Computed values

Crystal	Symmetry	Functional	Remark	Result
Ra<sub>2</sub>PdO<sub>3</sub>	#71	r²SCAN shifted to the HSE06 gap	-	calculated optical absorption onset relative to E<sub>g</sub> 1.46 eV; direct absorption edge (α = 10 μm⁻¹) 3.31 eV; absorption coefficient at 589 nm from direct transitions 0.0062 per μm; ideal solar cell efficiency η (thickness L = 0.5 μm, direct absorption) 3.2 %
Mo4GaPbC2	P-6m2	PET-MAD-S 1.6 (machine-learned potential)	without LO-TO splitting	highest-frequency Γ mode without LO–TO splitting 579 cm-1